Formula	Space group	Theory	Result
Cu3 Fe1 O16 P4	Pm	r²SCAN+U	magnetization 0.21 T; DOS spin polarization at E_F -15 %
monoclinic YO(OH)	-	HSE06	calculated minimum direct energy gap 5.87 eV